Simulation summary

Compound & Space group & Theory & Result \\
\hline
LaRhP & I41md & MS-B86bl & unit cell volume (Z = 4) 244.5 Å³ \\
AgCo$_{3}$W$_{2}$ & R$\bar{3}$m & EAM (force field) & unit-cell volume (hexagonal axes, 18 atoms) 251.5 Å³ \\
B$_{2}$C$_{2}$InLi & Imm2 & PET-OMAD-S (machine-learned potential) & unit cell volume 281.4 Å³; number of formula units Z 4 \\
Ga4In2PSb5 & P3m1 & SG4 & conventional cell volume (12 atoms) 347.1 Å³ \\